With r²SCAN, we obtain for the 193Ir Mössbauer spectrum of Fe2IrZn in P4/mmm an isomer shift at Ir nuclei with respect to a metallic Ir absorber of 0.13 mm/s.
With r²SCAN, we obtain for the 193Ir Mössbauer parameters of Nb8Ir in Fmmm, orthorhombic an isomer shift at Ir nuclei with respect to a metallic Ir absorber of 1.52 mm/s.
Calculations on the 193Ir Mössbauer parameters of Hf3IrZn2 in P-3m1, trigonal with r²SCAN yield an isomer shift at Ir nuclei with respect to a metallic Ir absorber of 1.68 mm/s.
Calculations on the 193Ir Mössbauer spectrum of LaIrSi in P4/nmm with r²SCAN yield an isomer shift at Ir nuclei with respect to a metallic Ir absorber of 0.02 mm/s.
Calculations on the 193Ir Mössbauer parameters of Ta2IrS6 in C2/m, monoclinic with r2SCAN+rVV10 yield an isomer shift at Ir nuclei with respect to a metallic Ir absorber of -0.84 mm/s.
With r²SCAN, we obtain for the 193Ir Mössbauer parameters of MnIr2Ga8 in C2/m, monoclinic an isomer shift at Ir nuclei with respect to a metallic Ir absorber of 0.10 mm/s.
Calculations on the 193Ir Mössbauer parameters of Rh6IrAl in P4/mmm, tetragonal with r²SCAN yield an isomer shift at Ir nuclei with respect to a metallic Ir absorber of 0.73 mm/s.
Calculations on the 193Ir Mössbauer spectrum of Ni12IrPt3 in P4/mmm with r²SCAN yield an isomer shift at Ir nuclei with respect to a metallic Ir absorber of 0.69 mm/s.
With r²SCAN, we obtain for the 193Ir Mössbauer spectrum of SrCaIr2N2 in P-4m2 an isomer shift at Ir nuclei with respect to a metallic Ir absorber of 1.78 mm/s.
With r²SCAN, we obtain for the 193Ir Mössbauer parameters of CsIrP4O12 in P21, monoclinic an isomer shift at Ir nuclei with respect to a metallic Ir absorber of -2.73 mm/s.